Crystal  Symmetry  Functional  Remark  Theoretical absorption onset relative to the band gap [eV]  Absorption threshold for vertical transitions at α = 10 μm⁻¹ [eV]  Direct absorption coefficient at 589 nm [per μm]  Ideal solar cell efficiency for a 0.5 μm thick absorber with direct absorption only [%]
Rb3Ag2MgF9  P-3m1  r2SCAN shifted to the HSE06 gap  -  0.01  0.71  25  9.4
NaAuS3  C2/c, #15  r2SCAN shifted to the HSE06 gap  -  0.44  3.26  0.00  6.2
Tl3NdEr2S6  C2/m, #12  r2SCAN+rVV10 shifted to the HSE06 gap  4f levels left out  1.02  3.64  0.00  2.3